Computed values

| formula | symmetry | theory | result |
|---|---|---|---|
| NaCuSiS3 | #4 | HSE06 | theoretical min. direct gap 3.43 eV |
| RbLuHf2O6 | #26 | HSE06 | theoretical min. direct gap 6.00 eV |
| Mn3Fe2Ti3O12 | #1 | r2SCAN+U | theoretical min. direct gap 1.46 eV |
| Hg6TaTe4F9 | P3m1 | HSE06 | theoretical min. direct gap 2.93 eV |
| KSrTaO4 | #63 | HSE06 | theoretical min. direct gap 4.29 eV; crystal density 6.06 g cm⁻³; energy relative to the most stable decomposition products 37 meV atom⁻¹ |
| Rb2BaHfSi2O8 | #164 | HSE06 | theoretical min. direct gap 6.06 eV; crystal density 5.34 g cm⁻³; energy relative to the most stable decomposition products 64 meV atom⁻¹ |
| Rb2Se2 | #189 | HSEsol | theoretical min. direct gap 2.21 eV; crystal density 3.66 g cm⁻³; energy relative to the most stable decomposition products -41 meV atom⁻¹ |
| BaHgO2 | #187 | HSE06 | theoretical min. direct gap 4.42 eV; theoretical band-gap energy (incl. SOC) 3.83 eV; crystal density 6.63 g cm⁻³; energy relative to the most stable decomposition products 46 meV atom⁻¹ |
| KGaI2 | #63 | HSE06 | theoretical min. direct gap 2.63 eV |
| Ag3NbO4 | #13 | HSE06 | theoretical min. direct gap 2.23 eV |
| LiOCN | R3m | HSE06 | theoretical min. direct gap 6.49 eV |
| TeSe2 | C2 | HSE06 | theoretical min. direct gap 1.25 eV |
| RbNa(BH4)2 | #166 | HSE06 | theoretical min. direct gap 7.25 eV |
| YCr2Ga | #225 | HSE06 | theoretical min. direct gap 1.68 eV |
| RaBaF4 | #166 | HSE06 | theoretical min. direct gap 8.37 eV |
| NaLi2Bi | #225 | r2SCAN | theoretical min. direct gap 1.12 eV |